r2SCAN+U+rVV10 gives Mn3In2F8 (C2/m) a unit-cell volume of 463.8 Å³ and a number of formula units Z of 2.

DFT (r2SCAN) gives triclinic Ba3As3P3N8O6 (P1, #1) a volume of the conventional unit cell (Z = 1) of 322.5 Å³.

hybrid DFT (HSE06) gives tetragonal InPtCa2 (P4/mmm, #123) (remark: doubtful: it relaxed to a cell whose proportions differ from the given one's by over 8%) a cell volume V of 100.9 Å³, a number of atoms in the cell of 4 and a volume per atom of 25.22 Å³.

DFT (LDA) predicts that tetragonal Ni2NbSi2 (I4/mmm, #139) has a cell volume V of 124.3 Å³ and a number of atoms in the cell of 10.

DFT (r2SCAN) gives tetragonal CuPtZrSi2 (I-4m2, #119) a volume of the conventional unit cell (10 atoms) of 151.3 Å³ and a volume per atom of 15.13 Å³.

hybrid DFT (HSE06) gives orthorhombic Ni5Co (Cmmm, #65) a cell volume V (Z = 2) of 133.3 Å³ and a volume per atom of 11.11 Å³.

BEEF-vdW predicts that rhombohedral IrAg2I6 (R-3, #148) has a unit cell volume (hexagonal axes, Z = 3) of 982.8 Å³.

DFT (r2SCAN) predicts that monoclinic Mn3LiGe2Te6 (C2/m, #12) has a unit cell volume (Z = 2) of 603.8 Å³.

DFT (r2SCAN) gives tetragonal AlMn3LaN4 (P42/m, #84) a conventional cell volume (Z = 4) of 433.1 Å³ and a volume per atom of 12.03 Å³.

PET-MAD-S 1.6 (machine-learned potential) predicts that trigonal AlInN2 (P3m1, #156) has a volume of the conventional unit cell of 103.3 Å³ and a number of formula units Z of 2.

DFT (r2SCAN) gives Sc3Ir2Mg3 (P-62m) a cell volume of 158.1 Å³ and a number of formula units Z of 1.

DFT (r2SCAN) gives RaPt (P63/mmc) a unit cell volume (Z = 2) of 130.0 Å³.

DFT-PBEsol predicts that tetragonal V2TiCN2 (I4mm, #107) has a unit-cell volume of 106.3 Å³ and a number of atoms in the cell of 12.

hybrid DFT (HSE06) predicts that tetragonal GaCoHf4 (P4/mcc, #124) has a volume of the conventional unit cell (Z = 2) of 229.0 Å³.

DFT (r2SCAN) gives Zr2Ni7 (C2/m) a cell volume of 227.3 Å³ and a number of formula units Z of 2.

DFT (LDA) predicts that delta3-MoN has a volume of the conventional unit cell (Z = 8) of 155.7 Å³.

r2SCAN+D3(BJ) gives Y3Ga2SnGe (Cm) a conventional cell volume of 322.3 Å³ and a number of atoms in the cell of 14.

MS1 predicts that tetragonal RbF2 (I4/mmm, #139) has a unit cell volume (6 atoms) of 119.3 Å³.

r2SCAN+U+rVV10 gives tetragonal MnO (P42/mnm, #136) a volume of the conventional unit cell (Z = 4) of 110.2 Å³.

r2SCAN+rVV10 gives PbLa2S4 (I-42d) a conventional cell volume (Z = 4) of 674.8 Å³ and a volume per atom of 24.10 Å³.

rVV10 predicts that monoclinic PtTaSe3Te (Cm, #8) has a unit-cell volume of 292.5 Å³ and a number of atoms in the cell of 12.

MACE-MPA-0 (machine-learned potential) gives trigonal InAg5SbO6 (P312, #149) a cell volume (13 atoms) of 190.7 Å³.

PET-MAD-S 1.6 (machine-learned potential) gives Y2PCl3 (P4/mmm) a volume of the unit cell of 162.9 Å³ and a number of formula units Z of 1.

DFT (r2SCAN) predicts that tetragonal Th2Y2PbO6 (I4/mmm, #139) has a cell volume (22 atoms) of 386.3 Å³.

DFT (r2SCAN) gives Na2HP3O9 (P-1) a unit cell volume of 372.0 Å³ and a number of atoms in the cell of 30.

DFT (r2SCAN) predicts that rhombohedral YCuTe2 (R3m, #160) has a volume of the conventional unit cell (hexagonal axes) of 402.9 Å³, a number of formula units Z of 3 and a volume per atom of 33.57 Å³.

r2SCAN+rVV10 predicts that BiCu3SnS4 (P3m1) has a unit cell volume (9 atoms) of 175.5 Å³.

DFT (LDA) gives cubic GaZnSc2 (Fm-3m, #225) a unit-cell volume (16 atoms) of 277.5 Å³ and a volume per atom of 17.34 Å³.

DFT (LDA) gives orthorhombic TaRuO4 (Cmmm, #65) a unit cell volume (Z = 2) of 129.7 Å³.

r2SCAN+rVV10 gives monoclinic ZnRbPS4 (P21/m, #11) a unit-cell volume of 351.7 Å³ and a number of atoms in the cell of 14.

BEEF-vdW gives orthorhombic Mo2Ti2C3N (Cmmm, #65) a cell volume V (16 atoms) of 164.4 Å³.

PET-OMat-S (machine-learned potential) gives monoclinic Ga4PAs2Sb (Pm, #6) a cell volume V of 196.6 Å³ and a number of atoms in the cell of 8.